First-principles data

We ran r2SCAN meta-GGA on Y6AsP2Se3 (C2/m, No. 12) and found that its C11 is 183 GPa, its C12 is 29.5 GPa, its C13 is 34.2 GPa, its C22 is 156 GPa, its C23 is 69.0 GPa and its C33 is 147 GPa. We ran DFT (PBEsol) on CdGaSbS (R3m, No. 160) ((11-20)-plane biaxial strain: -0.8%) and found that its strain energy per atom is 1.620 meV per atom and its mean biaxial stress (tension positive) is -0.869 GPa. When Ba3Y(BO3)3 (R-3) (at 300 K) is calculated with r2SCAN meta-GGA, the lattice thermal conductivity κL in the a direction is 1.6 W/(m·K), the lattice thermal conductivity along the b axis is 1.6 W/(m·K) and the lattice thermal conductivity κl in the c direction is 1.9 W/(m·K). We ran DFT (PBEsol) on Li4BaSb2 (C2/m, No. 12) and found that its mean atomic volume is 24.0 A^3/atom.